Calculated properties

Crystal & Symmetry & Method & Resistivity times mean free path along worst axis [×10⁻¹⁶ Ω m²] \\
\hline
Nb$_{2}$Ru$_{3}$Pt$_{3}$ & Pmmm & DFT (r2SCAN) & 18.4 \\
YCuIn & P-62m & DFT (r2SCAN) & 41.2 \\
CaCoAgGe & P4/nmm & DFT (r2SCAN) & 21.4 \\
LaMg$_{3}$Pt & P2$_{1}$/m & DFT (r2SCAN) & 30.6 \\